Q: What does DFT (r2SCAN) give for Si2GeO6 [C222, no. 21]?
A: The cell volume is 261.4 Å³ and the number of formula units Z is 2.

Q: What does DFT (PBEsol) give for LiMnC2O6 [R-3]?
A: The volume of the conventional unit cell (hexagonal axes) is 274.1 Å³ and the number of formula units Z is 3.

Task: estimate the DFT (r2SCAN) result for TaRuCoZn [F-43m].
Answer: cell volume 217.1 Å³ and number of formula units Z 4

Q: What does AM05 give for the indium tin antimonide InSnSb2 [Cmmm, no. 65]?
A: The unit cell volume (Z = 2) is 224.1 Å³.

Task: estimate the PET-OMAD-S (machine-learned potential) result for the zinc vanadium nitride Zn3VN3 [P6_3/mmc, no. 194].
Answer: volume of the unit cell 166.4 Å³ and number of formula units Z 2

Q: What does r2SCAN+rVV10 give for the potassium silver telluride KAgTe [P6_3/mmc, no. 194]?
A: The unit cell volume is 184.1 Å³ and the number of formula units Z is 2.

Task: estimate the r2SCAN+rVV10 result for CdHgPCl2 [C2/m, no. 12].
Answer: unit cell volume 469.6 Å³ and number of formula units Z 4

Task: estimate the r2SCAN+U result for the cobalt titanium oxide CoTi2O5 [Cmc2_1, no. 36].
Answer: unit cell volume (Z = 4) 369.0 Å³ and volume per atom 11.53 Å³

Q: What does DFT (PBEsol) give for Sn3Ge4Si3 [R3m, no. 160]?
A: The volume of the unit cell (hexagonal axes) is 759.0 Å³ and the number of atoms in the cell is 30.

Q: What does rev-vdW-DF2 give for P2O3 [Fd-3m, no. 227]?
A: The cell volume is 1328 Å³, the number of atoms in the cell is 80 and the volume per atom is 16.60 Å³.

Task: estimate the DFT-LDA result for the indium gallium aluminum phosphide InGa2AlP4 [P-42m, no. 111].
Answer: cell volume V 168.0 Å³ and number of atoms in the cell 8

Q: What does LC-ωPBE give for Li2MgZnSb2 [P-4m2]?
A: The unit cell volume (6 atoms) is 131.3 Å³.

Task: estimate the MACE-MPA-0 (machine-learned potential) result for intermetallic YCo3 [R-3m, no. 166].
Answer: conventional cell volume (hexagonal axes) 527.1 Å³ and number of atoms in the cell 36

Q: What does AM05 give for the scandium copper oxide ScCuO2 [C2/m, no. 12]?
A: The unit cell volume (8 atoms) is 101.1 Å³.

Task: estimate the DFT (r2SCAN) result for LuIO3F2 [C2, no. 5].
Answer: volume of the conventional unit cell 366.2 Å³, number of formula units Z 4 and volume per atom 13.08 Å³

Task: estimate the DFT (r2SCAN) result for the rubidium potassium phosphide RbK2P [Fm-3m, no. 225].
Answer: unit cell volume 509.4 Å³ and number of formula units Z 4

Task: estimate the DFT (r2SCAN) result for Ti3Bi [P21/m].
Answer: unit cell volume (Z = 2) 151.2 Å³

Q: What does r2SCAN+rVV10 give for Tl8Al4Si2Te3Se11 [P1]?
A: The unit cell volume is 828.8 Å³, the number of atoms in the cell is 28 and the volume per atom is 29.60 Å³.

Q: What does PBEsol+U+SOC give for Hg3CdSTe3 [R3m, no. 160]?
A: The cell volume (hexagonal axes) is 760.1 Å³ and the number of formula units Z is 3.

Task: estimate the DFT (PBEsol) result for the calcium tin selenide Ca2SnSe4 [Cmmm, no. 65].
Answer: unit cell volume (14 atoms) 392.2 Å³

Task: estimate the DFT (r2SCAN) result for W2Nb2CN3 [P3m1, no. 156].
Answer: unit cell volume 84.43 Å³ and number of atoms in the cell 8

Q: What does DFT (r2SCAN) give for LiPd6As [P4/mmm]?
A: The unit cell volume (8 atoms) is 117.5 Å³.

Q: What does DFT (PBEsol) give for the barium ruthenium vanadium oxide BaRuV2O8 [P-3m1, no. 164]?
A: The unit cell volume is 184.4 Å³ and the number of atoms in the cell is 12.

Q: What does MS1 give for Ca2ScC3 [Immm]?
A: The volume of the conventional unit cell is 208.7 Å³ and the number of atoms in the cell is 12.